Simulation summary

Task: estimate the PBEsol result for O2 Ru1 [P42/mnm, No. 136].
Answer: unit-cell volume 61.72 Å³, number of atoms in the cell 6 and volume per atom 10.29 Å³